Simulation summary

formula  space group  case  method  spectral width of the emission at T = 300 K (e⁻ capture, initial q = +1) [eV]
orthorhombic Zn3HgTe4  Pmn21, No. 31  Te self-interstitial  r2SCAN+rVV10 with HSE06 band edges  0.29